First-principles data

DFT-r2SCAN predicts that delafossite CuScO2 (space group R-3m) has a pressure derivative of the band gap of -3.9 meV/GPa, a calculated ∂Eg/∂(ln V) of 0.56 eV, a calculated change in the smallest direct energy gap per unit volumetric strain of 0.56 eV and a bulk modulus −V(∂P/∂V) of 143 GPa.

r2SCAN+U+rVV10 gives CoPO₃F·3H₂O (space group P1̄, triclinic) a pressure derivative of the band gap of 2.5 meV/GPa, a calculated ∂Eg/∂(ln V) of -0.11 eV, a calculated change in the smallest direct energy gap per unit volumetric strain of -0.17 eV, a logarithmic derivative of the magnetic moment with respect to volume of -0.01 and a bulk modulus −V(∂P/∂V) of 44.8 GPa.

r2SCAN+rVV10 gives C₂H₉N₄O₄P (space group Cc, monoclinic) a pressure derivative of the band gap of -63.0 meV/GPa, a calculated ∂Eg/∂(ln V) of 1.05 eV, a calculated change in the smallest direct energy gap per unit volumetric strain of 0.75 eV and a bulk modulus −V(∂P/∂V) of 16.7 GPa.

DFT-r2SCAN predicts that CaAlF₅ (space group Immm, orthorhombic) has a pressure derivative of the band gap of 56.8 meV/GPa, a calculated ∂Eg/∂(ln V) of -5.03 eV, a calculated change in the smallest direct energy gap per unit volumetric strain of -4.82 eV and a bulk modulus −V(∂P/∂V) of 88.6 GPa.

r2SCAN+U gives MnSO4 (space group Pmn21) a pressure derivative of the band gap of 7.1 meV/GPa, a calculated ∂Eg/∂(ln V) of -0.50 eV, a calculated change in the smallest direct energy gap per unit volumetric strain of -0.75 eV, a logarithmic derivative of the magnetic moment with respect to volume of 0.03 and a bulk modulus −V(∂P/∂V) of 71.0 GPa.

r2SCAN+rVV10 predicts that C₂₂H₃₆MnN₆O₁₂ (space group P1̄, triclinic) has a pressure derivative of the band gap of -228 meV/GPa, a calculated ∂Eg/∂(ln V) of 3.60 eV, a calculated change in the smallest direct energy gap per unit volumetric strain of 3.66 eV, a logarithmic derivative of the magnetic moment with respect to volume of 0.00 and a bulk modulus −V(∂P/∂V) of 15.8 GPa.

DFT-r2SCAN predicts that cubic perovskite RbMgF3 (space group Pm-3m) has a pressure derivative of the band gap of 112 meV/GPa, a calculated ∂Eg/∂(ln V) of -8.58 eV, a calculated change in the smallest direct energy gap per unit volumetric strain of -8.13 eV and a bulk modulus −V(∂P/∂V) of 76.6 GPa.

r2SCAN+rVV10 gives Sb₂TeS₂ (space group C2/m, monoclinic) a pressure derivative of the band gap of -11.2 meV/GPa, a calculated ∂Eg/∂(ln V) of 0.18 eV, a calculated change in the smallest direct energy gap per unit volumetric strain of 0.09 eV and a bulk modulus −V(∂P/∂V) of 16.3 GPa.

r2SCAN+U predicts that Mg₂MnF₆ (space group P4₂/mnm, tetragonal) has a pressure derivative of the band gap of -2.0 meV/GPa, a calculated ∂Eg/∂(ln V) of 0.20 eV, a calculated change in the smallest direct energy gap per unit volumetric strain of -1.16 eV, a logarithmic derivative of the magnetic moment with respect to volume of 0.00 and a bulk modulus −V(∂P/∂V) of 101 GPa.

DFT-r2SCAN predicts that La(SH)S (space group P21/m) has a pressure derivative of the band gap of -70.8 meV/GPa, a calculated ∂Eg/∂(ln V) of 3.16 eV, a calculated change in the smallest direct energy gap per unit volumetric strain of 3.32 eV and a bulk modulus −V(∂P/∂V) of 44.7 GPa.

r2SCAN+U gives LuTiO₃ (space group Cc, monoclinic) a pressure derivative of the band gap of -13.9 meV/GPa, a calculated ∂Eg/∂(ln V) of 2.31 eV, a calculated change in the smallest direct energy gap per unit volumetric strain of 1.41 eV and a bulk modulus −V(∂P/∂V) of 166 GPa.

r2SCAN+U gives BaV₂F₆ (space group P3̄1m, trigonal) a pressure derivative of the band gap of 32.0 meV/GPa, a calculated ∂Eg/∂(ln V) of -2.06 eV, a calculated change in the smallest direct energy gap per unit volumetric strain of -2.14 eV, a logarithmic derivative of the magnetic moment with respect to volume of 0.09 and a bulk modulus −V(∂P/∂V) of 64.2 GPa.

r2SCAN+rVV10 gives C₁₄H₉ClN₂ (space group P2₁, monoclinic) a pressure derivative of the band gap of -89.8 meV/GPa, a calculated ∂Eg/∂(ln V) of 1.22 eV and a bulk modulus −V(∂P/∂V) of 13.6 GPa.

DFT-r2SCAN gives NaScB2O5 (space group P21/c) a pressure derivative of the band gap of 19.9 meV/GPa, a calculated ∂Eg/∂(ln V) of -1.35 eV, a calculated change in the smallest direct energy gap per unit volumetric strain of -2.00 eV and a bulk modulus −V(∂P/∂V) of 67.9 GPa.

r2SCAN+rVV10 gives C₁₂H₂₈N₆NiS₂ (space group P1̄, triclinic) a pressure derivative of the band gap of -92.1 meV/GPa, a calculated ∂Eg/∂(ln V) of 1.06 eV, a calculated change in the smallest direct energy gap per unit volumetric strain of -0.40 eV and a bulk modulus −V(∂P/∂V) of 11.5 GPa.

DFT-r2SCAN predicts that Ca₃P₁₄ (space group P2₁/c, monoclinic) has a pressure derivative of the band gap of -59.5 meV/GPa, a calculated ∂Eg/∂(ln V) of 1.57 eV, a calculated change in the smallest direct energy gap per unit volumetric strain of 3.27 eV and a bulk modulus −V(∂P/∂V) of 26.3 GPa.